{"formula": "AlB₂N₃", "sg": "No. 155", "xc": "HSE06@PBE", "theoretical bandgap [eV]": 2.7}
{"formula": "rubidium platinum aluminum sulfide (Rb₂PtAl₂S₅)", "sg": "No. 44", "xc": "HSE06", "theoretical bandgap [eV]": 2.8}